Computed values

DFT-r2SCAN predicts that the nickel vanadium oxide NiV11O18 [P1] has a theoretical density of 5.06 g cm⁻³, a formation energy with respect to competing phases of 24 meV per atom, a cohesive energy (E_coh) of 6.13 eV per atom and a total DOS at the Fermi energy of 0.31 per eV per atom.
HSEsol predicts that Cs15AgPd8I16Cl32 [Imm2] has a theoretical density of 4.32 g cm⁻³ and a formation energy with respect to competing phases of 14 meV per atom.
DFT-r2SCAN gives BiCuCl2F2 [C2/c] a theoretical density of 5.09 g cm⁻³, a formation energy with respect to competing phases of 115 meV per atom and a cohesive energy (E_coh) of 3.24 eV per atom.
DFT-r2SCAN predicts that the Mn-Co-Ni compound MnCo2Ni9 [P4/mmm] has a theoretical density of 8.95 g cm⁻³.
r2SCAN+rVV10 predicts that CaAlGeCl7 [P3] has a theoretical density of 2.08 g cm⁻³, a formation energy with respect to competing phases of 45 meV per atom and a cohesive energy (E_coh) of 3.75 eV per atom.
DFT-r2SCAN gives the cesium tin tungsten oxide Cs2Sn2W3O12 [P2_13] a theoretical density of 5.37 g cm⁻³, a formation energy with respect to competing phases of 75 meV per atom and a cohesive energy (E_coh) of 5.59 eV per atom.
DFT-PBEsol predicts that the cesium lanthanum telluride CsLaTe2 [P6_3/mmc] has a theoretical density of 5.261 g cm⁻³, a mean nearest-neighbor separation of 3.356 angstrom, a lattice constant a of 4.684 angstrom, a unit-cell parameter c of 17.51 angstrom and an average La-site bond length (6 nearest neighbors) of 3.215 angstrom.
DFT-r2SCAN gives the scandium aluminum oxide Sc3AlO [Pm-3m] a theoretical density of 3.54 g cm⁻³, a formation energy with respect to competing phases of -39 meV per atom, a cohesive energy (E_coh) of 5.27 eV per atom and a total DOS at the Fermi energy of 0.64 per eV per atom.
Experimentally, BAsO4 (I-4) has a density of 3.64 g/cm³ (tetragonal, 298 K). DFT-r2SCAN gives cristobalite-type BAsO4 [I-4] a theoretical density of 3.63 g cm⁻³, a formation energy with respect to competing phases of -60 meV per atom and a cohesive energy (E_coh) of 5.23 eV per atom.
r2SCAN+rVV10 predicts that Tl2WO6 [P2/c] has a theoretical density of 9.88 g cm⁻³, a formation energy with respect to competing phases of 27 meV per atom and a cohesive energy (E_coh) of 4.84 eV per atom.
DFT-r2SCAN predicts that Bi7Cu8TcO8Se8 [P4mm] has a theoretical density of 8.53 g cm⁻³, a formation energy with respect to competing phases of 62 meV per atom and a cohesive energy (E_coh) of 3.68 eV per atom.
When BiVO4 (pucherite, Pbcn) is measured, the density is 6.57 g/cm³ (calculated from X-ray cell). DFT-r2SCAN predicts that bismuth orthovanadate [Pnc2] has a theoretical density of 6.92 g cm⁻³, a formation energy with respect to competing phases of 82 meV per atom and a cohesive energy (E_coh) of 5.09 eV per atom.